Simulation summary

We ran r²SCAN on HoCo₆Ge₆ in No. 191 and found that its ε′(633 nm) is 6.7 and its imaginary part of the dielectric constant at a wavelength of 633 nm is 16.